Simulation summary

formula  symmetry  theory  remark  result
O4ScV2  I41/amd, tetragonal  r²SCAN+U  -  quadrupole coupling size (V) 5.72 MHz; highest NQR line (V) 1.22 MHz; field gradient Vzz (O) -0.87 ×10²¹ V/m²; field gradient's asymmetry (O) 0.47; quadrupole coupling size (O) 0.541 MHz; highest NQR line (O) 0.156 MHz
Ir3Lu2Si  R-3m, rhombohedral  DFT (r2SCAN)  -  spin polarisation of the current, negative for the minority spin 0.00 %; lowest plasma frequency of any direction 3.56 eV; highest plasma frequency of any direction 5.45 eV; resistivity times mean free path 13.0 10⁻¹⁶ Ω m²; resistivity times mean free path, along the best axis 8.5 10⁻¹⁶ Ω m²; resistivity times mean free path, along the worst axis 17.8 10⁻¹⁶ Ω m²
As2B4InP3  R3m, rhombohedral  MACE-MPA-0 (machine-learned potential)  doubtful: it relaxed to a cell whose proportions differ from the given one's by over 8%  lowest optical phonon at the zone centre (negative if imaginary) 43.92 cm⁻¹
Cu2S3Si  Cmc21, orthorhombic  DFT (r2SCAN)  signs depend on the cell's orientation  piezoelectric strain coefficient (d15) -0.9 pC/N; piezoelectric strain coefficient (d24) 1.5 pC/N; piezoelectric strain coefficient (d31) 0.2 pC/N; piezoelectric strain coefficient (d32) -1.0 pC/N; piezoelectric strain coefficient (d33) -0.4 pC/N
AlCo2Mn  Fm-3m, cubic  DFT-PBEsol  -  density of states within about 0.2 eV of the Fermi level 0.520 states/eV per atom; mean Fermi velocity 1.632 10⁵ m/s; spin polarisation near the Fermi level 84.78 %; shear modulus (Hill average) 111.9 GPa; Young's modulus (Hill average) 286.0 GPa; elastic constant C11 296.0 GPa
Co5Ni6V  Immm, orthorhombic  r²SCAN + spin-orbit coupling  -  spin magnetisation 1.03 T
O9Sc4V2  P-3c1, trigonal  r²SCAN+U  -  hole mass (in the ab plane) 31 m_e
Ba2InMg4Zn3  P-4m2, tetragonal  DFT (r2SCAN)  -  states at the Fermi level 0.53 per eV per atom